First-principles data

crystal; space group; case; functional; result
VGe; P213; (110) surface; r²SCAN; vacuum work function 4.80 eV
Na2Zn2O3; P4_32_12, No. 96; -; HSE06; calculated min. direct gap 2.94 eV
Ag2BeGeS4; I-4, No. 82; antisite Ge on the S sublattice (GeS); r2SCAN with HSE06 band edges; "double acceptor level (1-/2-) above Ev 2.63 eV; double acceptor level (1-/2-) below Ec 0.03 eV"
La3AuS6; P-1, No. 2; (001) biaxial strain, ε = -2.4%; PET-OMat-S (machine-learned potential); frequency of the lowest Γ-point optical mode (negative values denote imaginary frequencies) 37.04 cm⁻¹